Calculated properties

KNaNbCl₆ (#163) was studied in DFT-HSE06, where its computed band gap equals 1.58 eV.

TlPaOBr₄ (#12) was studied in r2SCAN+rVV10, where its computed band gap equals 2.25 eV.